Calculated properties

| crystal | space group | system | method | remark | result | expt. |
|---|---|---|---|---|---|---|
| Au-In-Sn compound Au4In3Sn | I4/mmm, tetragonal | - | r2SCAN meta-GGA | - | energy above hull (E_hull) 64 meV per atom; energy of cohesion 3.20 eV/atom; total DOS at the Fermi energy 0.37 per eV per atom; bare linear specific-heat coefficient γb 7.04 mJ/(mol K²); mass density 11.31 g/cm³; ΔHf (incl. SOC) -0.178 eV/atom | - |
| CdIn4As4Se | R3m, rhombohedral | - | r²SCAN+rVV10 | - | phonon entropy at 50 K 71 J/(mol K); phonon entropy at 100 K 165 J/(mol K); phonon entropy at 200 K 305 J/(mol K); phonon entropy at 298 K 398 J/(mol K); phonon entropy at 600 K 568 J/(mol K); phonon entropy at 1000 K 694 J/(mol K) | - |
| La-Cu-Ga-Al compound La2Cu3GaAl4 | P-4m2, tetragonal | - | r2SCAN meta-GGA | - | energy above hull (E_hull) 45 meV per atom; energy of cohesion 4.16 eV/atom; total DOS at the Fermi energy 0.42 per eV per atom; bare linear specific-heat coefficient γb 9.8 mJ/(mol K²); mass density 5.64 g/cm³ | - |
| T′-phase La2CuO4 | - | - | PBEsol+DMFT | - | linear specific heat coefficient γ 2.681 mJ/(mol K²) | - |
| V-Rh-Al compound V12RhAl3 | Pmmm, orthorhombic | - | r2SCAN meta-GGA | - | energy above hull (E_hull) 70 meV per atom; energy of cohesion 4.75 eV/atom; total DOS at the Fermi energy 1.16 per eV per atom; bare linear specific-heat coefficient γb 43.8 mJ/(mol K²); mass density 6.09 g/cm³ | - |
| Fe(H2PO4)2·2H2O | P21/c, monoclinic | - | r²SCAN+U+rVV10 | - | constant-volume heat capacity at 50 K 46 J/(mol K); constant-volume heat capacity at 100 K 105 J/(mol K); constant-volume heat capacity at 200 K 193 J/(mol K); constant-volume heat capacity at 298 K 256 J/(mol K); constant-volume heat capacity at 600 K 372 J/(mol K); constant-volume heat capacity at 1000 K 435 J/(mol K) | - |
| Nb-V-Rh compound Nb2VRh | Ama2, orthorhombic | - | r2SCAN meta-GGA | - | energy above hull (E_hull) 44 meV per atom; energy of cohesion 6.03 eV/atom; total DOS at the Fermi energy 0.59 per eV per atom; bare linear specific-heat coefficient γb 5.52 mJ/(mol K²); mass density 8.88 g/cm³ | - |
| Sr2Ni2Au | Immm | - | r2SCAN meta-GGA | - | energy above hull (E_hull) 142 meV per atom; energy of cohesion 3.48 eV/atom; total DOS at the Fermi energy 0.49 per eV per atom; bare linear specific-heat coefficient γb 5.80 mJ/(mol K²); mass density 7.49 g/cm³; ΔHf (incl. SOC) -0.225 eV/atom | - |
| Pd7Ge2Sb | I4/mmm | - | r2SCAN meta-GGA | - | energy above hull (E_hull) 35 meV per atom; energy of cohesion 4.35 eV/atom; total DOS at the Fermi energy 0.37 per eV per atom; bare linear specific-heat coefficient γb 8.6 mJ/(mol K²); mass density 10.31 g/cm³; ΔHf (incl. SOC) -0.444 eV/atom | - |
| bismuth oxide Bi2O3 | Fd-3m, cubic | - | r²SCAN+rVV10, harmonic | - | r2SCAN ratio of the top to the bottom of the first phonon gap (1 if gapless) 1.15; phonon zero-point energy computed with the r2SCAN functional 50.1 meV per atom; harmonic vibrational entropy at 298 K from r2SCAN 143.0 J/(mol K) | Bi2O3 (monoclinic, P21/c): standard entropy = 151.5 J/(mol K) (298 K) |
| Rh5Au | P4/mmm | on the lattice of Rh5Ni | PBEsol+DMFT | - | linear specific heat coefficient γ 19.668 mJ/(mol K²) | - |
| Ag-In-Ga compound Ag6InGa | R-3, rhombohedral | - | r2SCAN meta-GGA | - | energy above hull (E_hull) 55 meV per atom; energy of cohesion 2.79 eV/atom; total DOS at the Fermi energy 0.25 per eV per atom; bare linear specific-heat coefficient γb 4.72 mJ/(mol K²); mass density 9.40 g/cm³ | - |
| Sc-Ti-Ni compound Sc6Ti7Ni16 | Fm-3m, cubic | - | r2SCAN meta-GGA | - | energy above hull (E_hull) 0.0 meV per atom; energy of cohesion 4.99 eV/atom; total DOS at the Fermi energy 0.35 per eV per atom; bare linear specific-heat coefficient γb 24.4 mJ/(mol K²); mass density 6.25 g/cm³ | - |
| BeB2O4 | Cc | - | r²SCAN, quasi-harmonic to first order, at constant pressure, with the electrons' part, if any | - | r2SCAN-calculated heat capacity Cp at room temperature 80.5 J/(mol K) | - |
| melt-quenched amorphous Si–C–N–H (21 at.% Si, 45 at.% C, 26 at.% N and 8 at.% H, mass density 2.887 g cm⁻³) | - | - | r²SCAN+rVV10 | a learned potential made the glass; the alloy has partly unmixed | vibrational contribution to the entropy at room temperature 0.865 k_B per atom; vibrational zero-point energy 152 meV per atom | - |
| 4H-GaSe | - | - | r²SCAN+rVV10 | - | constant-volume heat capacity at 50 K 16.2 J/(mol K); constant-volume heat capacity at 100 K 31.8 J/(mol K); constant-volume heat capacity at 200 K 43.6 J/(mol K); constant-volume heat capacity at 298 K 46.8 J/(mol K); constant-volume heat capacity at 600 K 49.2 J/(mol K); constant-volume heat capacity at 1000 K 49.6 J/(mol K) | GaSe (phase not stated): heat capacity = 48.6 J/(mol K) (single crystal, 298.15 K, calorimetry) |
| Co-Pt-Cu compound CoPt4Cu3 | P3m1, trigonal | - | PBEsol+DMFT | - | linear specific heat coefficient γ 80.16 mJ/(mol K²) | - |
| gadolinium boride GdB2 | P6/mmm, hexagonal | - | r2SCAN meta-GGA | - | energy above hull (E_hull) 64 meV per atom; energy of cohesion 5.99 eV/atom; total DOS at the Fermi energy 0.42 per eV per atom; bare linear specific-heat coefficient γb 2.97 mJ/(mol K²); mass density 7.96 g/cm³ | density = 7.92 g/cm³ (hexagonal, theoretical density) |
| MgZrN2 | I41/amd | - | r²SCAN, quasi-harmonic to first order, at constant pressure, with the electrons' part, if any | - | r2SCAN-calculated heat capacity Cp at room temperature 78.0 J/(mol K) | - |
| yttrium iron carbide Y2FeC4 | Ibam, orthorhombic | - | r2SCAN meta-GGA | - | constant-volume heat capacity at 50 K 16.8 J/(mol K); constant-volume heat capacity at 100 K 49.7 J/(mol K); constant-volume heat capacity at 200 K 97.3 J/(mol K); constant-volume heat capacity at 298 K 123.9 J/(mol K); constant-volume heat capacity at 600 K 155.4 J/(mol K); constant-volume heat capacity at 1000 K 166.6 J/(mol K) | - |
| La-Pt-Ga compound La3Pt2Ga4 | C2/m, monoclinic | - | r2SCAN meta-GGA | - | energy above hull (E_hull) 12 meV per atom; energy of cohesion 4.84 eV/atom; total DOS at the Fermi energy 0.36 per eV per atom; bare linear specific-heat coefficient γb 7.56 mJ/(mol K²); mass density 8.84 g/cm³; ΔHf (incl. SOC) -1.001 eV/atom | - |
| strontium manganese arsenide SrMnAs2 | P4/nmm, tetragonal | - | r2SCAN meta-GGA | - | energy above hull (E_hull) 35 meV per atom; energy of cohesion 3.60 eV/atom; total DOS at the Fermi energy 0.17 per eV per atom; bare linear specific-heat coefficient γb 1.60 mJ/(mol K²); mass density 5.24 g/cm³ | - |
| lead titanium sulfide PbTi4S8 | R-3m, rhombohedral | - | r2SCAN meta-GGA | - | energy above hull (E_hull) 9 meV per atom; energy of cohesion 4.90 eV/atom; total DOS at the Fermi energy 0.48 per eV per atom; bare linear specific-heat coefficient γb 14.7 mJ/(mol K²); mass density 3.75 g/cm³; ΔHf (incl. SOC) -1.400 eV/atom | - |
| YScCS | R3m, rhombohedral | - | r2SCAN meta-GGA | - | energy above hull (E_hull) 33 meV per atom; energy of cohesion 6.19 eV/atom; total DOS at the Fermi energy 0.011 per eV per atom; bare linear specific-heat coefficient γb 0.12 mJ/(mol K²); mass density 4.31 g/cm³ | - |
| Ti8Fe6IrPt | I4/mmm | - | PBEsol+DMFT | - | linear specific heat coefficient γ 39.26 mJ/(mol K²) | - |
| La-Fe-Ga compound LaFeGa4 | Cmcm, orthorhombic | - | r2SCAN meta-GGA | - | energy above hull (E_hull) 116 meV per atom; energy of cohesion 3.70 eV/atom; total DOS at the Fermi energy 0.44 per eV per atom; bare linear specific-heat coefficient γb 6.24 mJ/(mol K²); mass density 6.97 g/cm³ | - |
| strontium cobalt oxide Sr2Co2O5 | Pm, monoclinic | - | r²SCAN+U | - | energy above hull (E_hull) 25 meV per atom; total DOS at the Fermi energy 0.07 per eV per atom; bare linear specific-heat coefficient γb 1.44 mJ/(mol K²); mass density 5.20 g/cm³ | - |
| MoO2Cl2·H2O | Pmn21, orthorhombic | - | r²SCAN+rVV10 | - | constant-volume heat capacity at 50 K 36.8 J/(mol K); constant-volume heat capacity at 100 K 75.2 J/(mol K); constant-volume heat capacity at 200 K 120.8 J/(mol K); constant-volume heat capacity at 298 K 141.6 J/(mol K); constant-volume heat capacity at 600 K 166.4 J/(mol K); constant-volume heat capacity at 1000 K 177.6 J/(mol K) | - |
| Pt-Au compound PtAu2 | P-3m1, trigonal | - | r2SCAN meta-GGA | - | energy above hull (E_hull) 12 meV per atom; energy of cohesion 4.16 eV/atom; total DOS at the Fermi energy 0.41 per eV per atom; bare linear specific-heat coefficient γb 2.88 mJ/(mol K²); mass density 19.56 g/cm³; ΔHf (incl. SOC) 0.009 eV/atom | - |
| Nb | Im-3m, cubic | - | r2SCAN meta-GGA | - | mean linear expansion coefficient α at room temperature 7.671 ppm/K; Grüneisen γ(300 K) 1.747; constant-pressure heat capacity at room temperature 25.17 J/(mol K); S_298.15 36.42 J/(mol K) | linear thermal expansion coefficient = 7 10⁻⁶/K (293 to 373 K), Grüneisen parameter = 1.6 (298 K), heat capacity = 24.6 J/(mol K) (bcc, 298.15 K), standard entropy = 36.5 J/(mol K) (bcc, 298 K, marked uncertain) |
| Sc-Ni-Pd compound Sc5Ni2Pd | I4/mcm, tetragonal | - | r2SCAN meta-GGA | - | energy above hull (E_hull) 24 meV per atom; energy of cohesion 4.66 eV/atom; total DOS at the Fermi energy 0.87 per eV per atom; bare linear specific-heat coefficient γb 16.32 mJ/(mol K²); mass density 4.97 g/cm³ | - |
| calcium manganese gallium oxide Ca2MnGaO5 | Ima2, orthorhombic | - | r²SCAN+U | - | energy above hull (E_hull) 0.0 meV per atom; total DOS at the Fermi energy 0.06 per eV per atom; bare linear specific-heat coefficient γb 1.35 mJ/(mol K²); mass density 4.29 g/cm³ | - |